First-principles data

Formula; Space group; Functional; Result
rhombohedral Rb₂ZnSnBr₆; R3̄; r2SCAN+rVV10; "unit cell volume (hexagonal axes, Z = 3) 969.3 Å³; volume per atom 32.31 Å³"
orthorhombic Zn₂HgSe₃; I2₁2₁2₁; Stillinger-Weber (force field); unit cell volume (Z = 4) 555.3 Å³